Calculated properties

Compound & Symmetry & Case & Functional & Remark & Result \\
\hline
ZrPtO4 & I4_1md, No. 109 & - & DFT-PBEsol & - & mh* (harmonic average over directions) 1.498 m₀; isotropic shear modulus μ (Hill approximation) 74.45 GPa; polycrystalline Young's modulus (Hill) 201.4 GPa; single-crystal elastic constant C11 428.3 GPa; single-crystal elastic constant C12 26.69 GPa \\
Cu4Mg2SiGeSe7S & Pm & - & PET-OMAD-S+D3(BJ) (machine-learned potential) & - & formation energy -0.48 eV atom⁻¹ \\
Rh4Sb & I4/m, No. 87 & - & DFT (r2SCAN) & - & formation energy -0.17 eV atom⁻¹ \\
ScPd6In8 & R-3 & - & DFT (r2SCAN) & - & average volume per atom 20.0 Å³/atom \\
TiNiGe4 & F222, No. 22 & - & PBEsol+DMFT & - & largest persistent d-electron local moment in the paramagnet 0.126 μ_B; maximum instantaneous local moment of a d shell 1.630 μ_B; quasiparticle mass enhancement 1.141 \\
Al3GaN2As2 & Cmm2, No. 35 & - & DFT (r2SCAN) & - & average volume per atom 15.8 Å³/atom \\
Ca4La2Bi3O2 & I4/mmm & - & r²SCAN+rVV10 & - & compression modulus 55 GPa \\
Mg2Pd3Al2 & R-3m, No. 166 & - & DFT (r2SCAN) & - & Pd 4d orbital occupancy per atom 9.5; band center ε_4d − EF of occupied Pd states -3.61 eV; Al 3p orbital occupancy per atom 2.3; band center ε_3p − EF of occupied Al states -3.10 eV \\
ZnIn2 & I4/mcm, No. 140 & - & DFT (r2SCAN) & - & average volume per atom 22.1 Å³/atom \\
HfTiTe4 & P2/m, No. 10 & - & HISS+SOC & - & density of electronic states g(E) within roughly 0.2 eV on either side of the Fermi level 0.153 states/eV per atom \\
Ba3InNb2O9 & P-3m1, No. 164 & - & DFT (r2SCAN) & - & formation energy -2.95 eV atom⁻¹ \\
Sc4AgZn2Ga & R-3m & - & DFT (r2SCAN) & - & 400–700 nm absorption cross section per volume of a sphere in water in the small-particle limit 17 μm²/μm³; 700–1350 nm absorption cross section per volume of a sphere in water in the small-particle limit 7.6 μm²/μm³ \\
C12H15NO2 & P2_1, No. 4 & - & r²SCAN+rVV10 & - & average partial charge on carbon by Bader partitioning 0.26 e; average partial charge on hydrogen by Bader partitioning 0.04 e; average partial charge on oxygen by Bader partitioning -1.23 e; average partial charge on nitrogen by Bader partitioning -1.28 e \\
Th2Al2C3 & Pnnm, No. 58 & zirconium incorporated on the thorium sublattice (Zr_Th), substitution level 1/8 & DFT (r2SCAN) & - & lattice parameter along the a axis 5.401 Å; b-axis lattice constant 11.51 Å; unit cell dimension c 3.481 Å; ⟨dNN⟩ (dopant site, 6-fold coordination) 2.498 Å; change in average atomic volume -2.203 % \\
SrAuCuSi2 & I-4m2, No. 119 & - & hybrid DFT (HSE06) & - & compression modulus 91 GPa \\
double perovskite barium nickel tungstate & - & temperature: 600 K & r²SCAN+U & - & median free path of the heat carriers 12 nm; median speed of heat-carrying phonons 2.6 km s⁻¹; median lifetime of heat-carrying phonons 4.7 ps \\
Sn2O3 (ditin trioxide) & C2/m, No. 12 & - & r²SCAN+rVV10 & without LO-TO splitting & ω_max(Γ) 686 cm-1 \\
orthorhombic barium digermanide & - & (001) surface & DFT (r2SCAN) & - & surface formation energy 0.45 J m⁻² \\
Cmcm ScSi(001) on R-3m Sb(0001) & - & - & r²SCAN+rVV10 & - & interfacial work of separation 0.87 J m⁻²; shortest nearest-neighbour distance across the interface 2.62 Å; contact potential difference Φ(ScSi) − Φ(Sb) -0.59 eV \\
CoPd4Ni2Cu & P4mm, No. 99 & - & PBEsol+DMFT & - & largest persistent d-electron local moment in the paramagnet 1.848 μ_B; maximum instantaneous local moment of a d shell 1.979 μ_B \\
NiCr2ZrO6 & P-1, No. 2 & - & r²SCAN+U & - & formation energy -2.53 eV atom⁻¹ \\
Sr2OSe & P4/nmm, No. 129 & - & r²SCAN+rVV10 and r²SCAN & - & Fröhlich coupling constant α for electrons 2.35; polaron binding energy for electrons 78 meV; electron polaron mass 0.72 m₀; αh 4.70; binding energy of the hole polaron 161 meV; effective LO phonon energy ħω_LO 32 meV \\
K2IrH6 & Fm-3m & - & r²SCAN shifted to the HSE06 gap & - & direct optical absorption coefficient α at λ = 589 nm 0.00 per μm; η_max of an ideal 0.5 μm thick solar cell (direct transitions only) 9.0 % \\
FrRuF6 & R-3m, No. 166 & - & r²SCAN shifted to the HSE06 gap & - & E_onset (direct absorption, α = 1/μm) 3.93 eV; computed onset–gap separation (E_onset − E_gap) 0.01 eV; E_onset (direct absorption, α = 10/μm) 5.68 eV; direct optical absorption coefficient α at λ = 589 nm 0.00 per μm; η_max of an ideal 0.5 μm thick solar cell (direct transitions only) 0.1 % \\
Cm3Si2S8Br & C2/c, No. 15 & - & DFT (r2SCAN) & - & formation energy -1.63 eV atom⁻¹ \\
amorphous IZO (In:Zn = 91:9) & - & - & r²SCAN with HSE06's shift & a learned potential made the glass & refractive index n at λ = 633 nm 2.153 \\
MoO2Br2 & Cc & - & r²SCAN+rVV10 & without LO-TO splitting & ω_max(Γ) 944 cm-1 \\
Rh3B2 & R-3c & - & DFT (r2SCAN) & - & formation energy -0.33 eV atom⁻¹ \\
HgCdTeSe & R3m, No. 160 & - & HSE06 with spin–orbit coupling & - & me* (lightest direction) 0.036 m₀; me* (heaviest direction) 0.068 m₀; electron effective mass for density of states calculations 0.036 m₀; conduction band effective density of states Nc at room temperature 1.7e+17 cm⁻³; effective mass of a hole (m*h) 0.16 m₀; smallest principal hole effective mass 0.11 m₀ \\
Ba2Gd2O5 & P4mm & - & DFT (r2SCAN) & - & effective mass of holes in the a–b plane 0.68 m₀ \\
Ag2PtIn & P4/mmm, No. 123 & - & DFT (r2SCAN) & - & plasma frequency ωp 7.18 eV; √⟨v_F²⟩ 10.2 ×10⁵ m/s; figure of merit ρ0λ 10.2 ×10⁻¹⁶ Ω m²; lowest free-carrier plasma energy 6.28 eV; max. plasma freq. 7.59 eV; product of bulk resistivity and mean free path (ρ0λ) along the optimal axis 9.55 ×10⁻¹⁶ Ω m² \\
CoFePdNi & P2/m & - & DFT-PBEsol & without LO-TO splitting & ω_max(Γ) 292 cm-1 \\